First-principles data

r²SCAN gives Mg4Pd3As (R-3m) a nearest neighbours (Mg–Pd) of 2.69 Å and a nearest neighbours (Mg–As) of 2.80 Å.
r²SCAN predicts that BaSrPd4Si2 (P-6m2) has an electrons per atom (filled shells, Ba 5p) of 6.0, a band centre from the Fermi level (filled shells, Ba 5p) of -13.89 eV, an electrons per atom (filled shells, Pd 4d) of 9.4, a band centre from the Fermi level (filled shells, Pd 4d) of -3.42 eV, an electrons per atom (filled shells, Si 3p) of 3.1 and a band centre from the Fermi level (filled shells, Si 3p) of -3.21 eV.
r2SCAN+rVV10 predicts that InCrS3 (Cmc21) has a volume of 20.5 Å³ per atom.
r2SCAN+rVV10 predicts that La5TeS4 (Immm) has a permittivity at 633 nm (ε1) of -2.2 and a permittivity at 633 nm (ε2) of 2.2.